tetragonal La2Ni2SnSiC2 [No. 99] by PBEsol+DMFT -> γ 10.032 mJ/(mol K²)
orthorhombic La5Ge2Se2 [No. 64] by r²SCAN+rVV10 -> energy above the convex hull 102 meV atom⁻¹, cohesion energy 5.29 eV/atom, electronic DOS g(EF) 0.60 per eV per atom, bare Sommerfeld coefficient 12.78 mJ/(mol K²), density ρ 6.60 g/cc
Sc6Mn2Sb [Immm] by r²SCAN -> energy above the convex hull 92 meV atom⁻¹, cohesion energy 3.95 eV/atom, electronic DOS g(EF) 0.61 per eV per atom, bare Sommerfeld coefficient 12.96 mJ/(mol K²), density ρ 4.26 g/cc, formation energy per atom including spin-orbit coupling -0.264 eV/atom
BaCuO2 [P42/mmc] by r²SCAN+U, harmonic, at constant volume -> r2SCAN+U harmonic constant-volume heat capacity at 298 K 86.8 J/(mol K)
PtGa with 2/12 substitution of Ga atoms by Al by r²SCAN -> volumetric change from elements to compound -12.7 %, heat of formation -0.748 eV/atom, energy relative to competing phases 0.00024 eV/atom
cubic TiRuIrIn [No. 216] by PET-OMAD-S (machine-learned potential) -> lowest zone-centre optic mode frequency (negative when imaginary) 179.6 1/cm, average linear thermal expansion coefficient at 300 K 7.734 ×10⁻⁶ K⁻¹, macroscopic Grüneisen parameter at 300 K 1.949, heat capacity Cp at 300 K 94.76 J/(mol K), 298.15 K entropy 124.88 J/(mol K)
monoclinic RhPd8Cu2 [No. 12] by r²SCAN -> energy above the convex hull 36 meV atom⁻¹, cohesion energy 4.19 eV/atom, electronic DOS g(EF) 1.11 per eV per atom, bare Sommerfeld coefficient 28.7 mJ/(mol K²), density ρ 11.42 g/cc
tetragonal CaGaAlSe4 [No. 125] by r²SCAN+rVV10 -> vibrational entropy S_vib at T = 50 K 30.1 J/(mol K), vibrational entropy S_vib at T = 100 K 88.2 J/(mol K), vibrational entropy S_vib at T = 200 K 180.6 J/(mol K), vibrational entropy S_vib at T = 298 K 243.6 J/(mol K), vibrational entropy S_vib at T = 600 K 361.2 J/(mol K), vibrational entropy S_vib at T = 1000 K 449.4 J/(mol K)